Simulation summary

r2SCAN meta-GGA gives tetragonal ordered CuIn0.5Al0.5Se2 [I-42m, No. 121] a theoretical bandgap energy of 0.4 eV. r2SCAN meta-GGA predicts that trigonal RhPd(11-20) [P3m1, No. 156] (6.8 Å film) has a surface energy of 2.1 J m⁻². r2SCAN meta-GGA gives trigonal CdLaAu2Zn2 [P-3m1, No. 164] a density ρ of 10.36 g/cc, an average nearest-neighbor distance of 2.771 Å, an a of 4.504 Å, a unit-cell edge length c of 7.078 Å and an average distance from the Cd site to its 12 nearest neighbors of 2.981 Å. r²SCAN with HSE06 band edges predicts that a sulfur-on-antimony antisite defect (SSb) in orthorhombic RhSbS3 [Pnma, No. 62] (in the growth that favours it most) has an E_form at the VBM (q = +1) of 1.44 eV, an E_form at the VBM (q = 0) of 1.92 eV and an E_form at the VBM (q = -1) of 1.95 eV. r²SCAN+rVV10 predicts that B0.65Ca0.35O1.325 glass (remark: a learned potential made the glass) has a density ρ of 2.591 g/cc, an E-modulus of 61.252 GPa, an average cation coordination number of 4.395, an average bond length of 1.937 Å and a formation energy per atom of -2.875 eV/atom. r²SCAN, from the optical spectrum predicts that cubic Sr2Ir [Fm-3m, No. 225] has a plasma frequency of the Drude term of 3.36 eV. r2SCAN meta-GGA gives tetragonal Ti3Si [P42/n, No. 86] (at 300 K) a median MFP of heat-carrying phonons of 68 nm, a median vg of heat-carrying phonons of 3.6 km/s and a median lifetime of heat-carrying phonons of 17 ps. r²SCAN+rVV10 gives triclinic MoSn3As6 [P-1, No. 2] a density ρ of 6.67 g/cc, an E_hull (compound itself excluded from the hull) of 90 meV per atom, a cohesive energy of the solid of 3.53 eV/atom and an electronic DOS g(EF) of 0.36 per eV per atom. DFT (PBEsol) predicts that cubic ReO3 [Pm-3m] (+1% uniaxial strain along [111]) has a ρλ perpendicular to the c-axis of 13.15 10⁻¹⁶ Ω m², a c-axis resistivity–mean free path product of 12.80 10⁻¹⁶ Ω m², an energy difference ΔE with respect to the unstrained lattice of 0.802 meV per atom and a uniaxial stress σ (positive in tension) of 1.956 GPa. r²SCAN0+SOC predicts that rhombohedral InGa5AlSb7 [R3m, No. 160] has a volume of 29 Å^3/atom. r2SCAN meta-GGA gives Sr4Ag3Au [Pmm2] a ρ × λ (worst axis) of 26.2 ×10⁻¹⁶ Ω m². r²SCAN+U predicts that tetragonal Ca4VO5 [I4/m, No. 87] has an incompressibility of 126 GPa. r²SCAN+rVV10 gives Zn3SnSe5 [P3m1] a volume of 24 Å^3/atom. r²SCAN with HSE06 band edges gives magnesium replacing scandium (Mg_Sc) in zircon scandium orthovanadate a (+/-) transition level above the valence band of 0.90 eV and a (+/-) transition level below the conduction band of 3.26 eV. r2SCAN meta-GGA gives cubic ScTiRuRh(111) [F-43m, No. 216] a surface energy of 2.4 J m⁻². HSE06 hybrid DFT predicts that interstitial zinc (Zn_i) in cubic zinc telluride [F-43m, No. 216] has a (2+/+) double donor level above the valence band of 1.12 eV, a (2+/+) double donor level below the conduction band of 1.20 eV, a (+/0) donor level above the valence band of 1.35 eV and a (+/0) donor level below the conduction band of 0.97 eV.